According to PBEsol+DMFT, Co₃NiAl₂ in Cm (+0.8% biaxial strain in the (100) plane) has a γ of 42.606 mJ/(mol K²).
At the PBEsol+DMFT level, NiCuZnAl in Cmm2 shows a γ of 3.276 mJ/(mol K²).
At the PBEsol+DMFT level, Ti₂V₆C₄AsP₃ in Cm shows a γ of 16.48 mJ/(mol K²).
At the PBEsol+DMFT level, a (001)-oriented LaFeSi₂ surface in Cmcm (8.0 Å film) shows a γ of 40.88 mJ/(mol K²).
According to PBEsol+DMFT, YRuP in P-62m has a γ of 2.268 mJ/(mol K²).
According to PBEsol+DMFT, WNi₂ in Cmcm has a γ of 6.432 mJ/(mol K²).
At the PBEsol+DMFT level, Sr2Ru4Si2AsP in Amm2 shows a γ of 11.39 mJ/(mol K²).
According to PBEsol+DMFT, Sn₂TiSe₆ in P-31m has a γ of 1.917 mJ/(mol K²).